First-principles data

At the r²SCAN level, SrMgH4 [Cmc21] shows a B/G ratio of 1.40, a P-wave velocity VP of 5.52 km/s, a transverse sound velocity of 3.34 km/s, a Debye velocity of 3.69 km/s, a θD of 475 K and a theoretical minimum κL of 1.3 W/mK.
According to r2SCAN+U, CrBO3 [R-3c] has a B/G ratio of 1.71, a P-wave velocity VP of 9.49 km/s, a transverse sound velocity of 5.44 km/s, a Debye velocity of 6.04 km/s, a θD of 875 K and a theoretical minimum κL of 2.7 W/mK.